Computed values

Calculations on O3 S1 Zn4 (I-42m, no. 121) with r²SCAN with spin–orbit coupling yield a undoped conductivity over relaxation time (a, 900 K) of 0.0030 ×10¹⁸ per Ω m s and a undoped conductivity over relaxation time (c, 900 K) of 0.0033 ×10¹⁸ per Ω m s.
With r2SCAN meta-GGA, we obtain for AgBiF5 (C2/c) an energy above hull of 124 meV/atom, a cohesive energy of 3.30 eV/atom, a density of 5.41 g/cm³ and a formation energy with spin-orbit coupling of -1.855 eV/atom.
Calculations on ZnC8O4F4·4H2O (P-1, no. 2) with r²SCAN+rVV10 yield an energy above hull of 202 meV/atom, a cohesive energy of 4.75 eV/atom and a density of 2.31 g/cm³.
Calculations on Ag2 Ba1 Ga4 Pd1 (R-3m, no. 166) with r2SCAN meta-GGA yield a states at the Fermi level per eV per atom of its element (Ba 5d) of 0.61, a states at the Fermi level per eV per atom of its element (Pd 4d) of 0.24, a states at the Fermi level per eV per atom of its element (Ag 4d) of 0.077, a states at the Fermi level per eV per atom of its element (Ga 4s) of 0.065 and a states at the Fermi level per eV per atom of its element (Ga 4p) of 0.44.
Calculations on In1 Y1 Zn4 (Cmmm, no. 65) with PET-OMat-S (machine-learned potential) yield a volume of 18.8 Å³/atom.
Calculations on Sb_Si in α-Si3N4 (P31c, no. 159) (Wyckoff site 6c, atomic coordinates 0.08, 0.51, 0) with r²SCAN with HSE06 band edges yield a zero phonon line (electron capture at charge 0) of 3.39 eV, a relaxation energy (electron capture at charge 0) of 1.96 eV, a mean phonon energy (electron capture at charge 0) of 59 meV, a classical barrier to nonradiative capture (electron capture at charge 0) of 0.26 eV, an emission peak if radiative (electron capture at charge 0) of 1.43 eV and an emission width at 300 K (electron capture at charge 0) of 0.89 eV.
Calculations on Ga1 Ge1 Rh2 (Fm-3m, no. 225) (lattice fixed to that of Co2GaGe) with r2SCAN meta-GGA yield a lowest optical phonon at the zone centre (negative if imaginary) of 207.9 cm⁻¹.
Calculations on As1 P1 Sc2 Se8 (C2, no. 5) with r²SCAN+D3(BJ) yield a lowest optical phonon at the zone centre (negative if imaginary) of 45.09 cm⁻¹.
With r²SCAN+rVV10, we obtain for Ge1 S2 (P42/nmc, no. 137) (T = 600 K) a frequency below which heat is carried (50%) of 78 cm-1 and a frequency below which heat is carried (90%) of 148 cm-1.
With rMS-RPBEl, we obtain for Pt2 S6 Se1 Te1 V2 (P1, no. 1) (FM) (remark: doubtful: it includes the strain energy of another functional's geometry) a formation energy of -0.46 eV/atom.
Calculations on the (010) surface of FePS (P21/c) (ending in PS over 2 Fe) with r2SCAN meta-GGA yield a tensile surface stress averaged over directions of 0.1 N/m.
Calculations on Ge4 N8 Nb1 W1 (Pmma, no. 51) with r²SCAN, from the optical spectrum yield a plasma energy of the free electrons of 1.52 eV.